Q: What does HSE give for orthorhombic Ir₄SiGe (Pmn2₁)?
A: The unit-cell volume is 164.1 Å³ and the number of atoms in the cell is 12.

Task: estimate the HSE result for monoclinic Cu₅In (P2/m).
Answer: unit-cell volume (6 atoms) 81.28 Å³ and volume per atom 13.55 Å³

Q: What does r²SCAN give for tetragonal HfV₂Al₄ (I4/mmm)?
A: The unit-cell volume (14 atoms) is 221.2 Å³.

Task: estimate the r²SCAN+rVV10 result for triclinic C₂₂H₁₈Cr₂HgO₁₀ (P1̄).
Answer: unit-cell volume (53 atoms) 555.4 Å³

Task: estimate the r²SCAN result for monoclinic Sc₂GeO₅ (C2/c).
Answer: unit-cell volume (Z = 4) 352.0 Å³

Q: What does HSE give for chalcopyrite CuBSe2 (I-42d)?
A: The unit-cell volume (Z = 4) is 271.3 Å³ and the volume per atom is 16.96 Å³.

Task: estimate the HSE result for orthorhombic MnPt (platinum manganese) (Pmma).
Answer: unit-cell volume 61.37 Å³, number of formula units Z 2 and volume per atom 15.34 Å³

Q: What does GGA-PBEsol give for orthorhombic TiVSi₂ (Pmn2₁)?
A: The unit-cell volume (Z = 2) is 109.2 Å³.

Q: What does r²SCAN give for tetragonal Ti₂HfZrRh₁₂ (I4/mmm)?
A: The unit-cell volume is 465.7 Å³ and the number of formula units Z is 2.

Q: What does rev-vdW-DF2 give for monoclinic W₂Ta₂SeTe₇ (Pm)?
A: The unit-cell volume is 306.2 Å³ and the number of atoms in the cell is 12.

Task: estimate the r²SCAN result for tetragonal NaMn₇Ir₆As (P4/nmm).
Answer: unit-cell volume 441.0 Å³ and number of formula units Z 2

Task: estimate the revPBE+D3 result for monoclinic NbF₅ (niobium pentafluoride) (C2/m).
Answer: unit-cell volume 763.7 Å³, number of formula units Z 8 and volume per atom 15.91 Å³

Q: What does r²SCAN give for LiCu3O4 (Cmmm)?
A: The unit-cell volume (16 atoms) is 156.0 Å³.

Q: What does r²SCAN give for monoclinic WMoC (P2₁/c)?
A: The unit-cell volume (12 atoms) is 149.2 Å³.

Q: What does r²SCAN give for monoclinic V₆AuGa (C2/m)?
A: The unit-cell volume is 224.3 Å³ and the number of formula units Z is 2.

Task: estimate the PET-OMAD-S (machine-learned potential) result for Ta3WC2N2 (Cm).
Answer: unit-cell volume (16 atoms) 171.5 Å³

Task: estimate the r²SCAN+U result for tetragonal RbTiF₄ (P4/mbm).
Answer: unit-cell volume (12 atoms) 193.1 Å³

Q: What does PET-OMat-S (machine-learned potential) give for cubic PtSi₂ (Fm3̄m)?
A: The unit-cell volume is 198.6 Å³ and the number of atoms in the cell is 12.

Task: estimate the PET-MAD-S 1.6 (machine-learned potential) result for orthorhombic MoBiAs (Cmc2₁).
Answer: unit-cell volume 251.7 Å³ and number of atoms in the cell 12

Task: estimate the r²SCAN result for rhombohedral In₂Ga₅PSb₆ (R3m).
Answer: unit-cell volume (hexagonal axes, 42 atoms) 1234 Å³ and volume per atom 29.37 Å³

Task: estimate the PET-OMAD-S (machine-learned potential) result for rhombohedral Mg₃Zn₄S₂Se₅ (R3m).
Answer: unit-cell volume (hexagonal axes, 42 atoms) 962.7 Å³

Q: What does r²SCAN give for orthorhombic TiRu₄Al₃ (Fmmm)?
A: The unit-cell volume (32 atoms) is 434.1 Å³.

Q: What does r²SCAN give for MnCo5 (P4/mmm)?
A: The unit-cell volume is 68.16 Å³ and the number of atoms in the cell is 6.

Q: What does PBE+U give for tetragonal V₂AsO₅ (I4₁/amd)?
A: The unit-cell volume (Z = 4) is 410.6 Å³.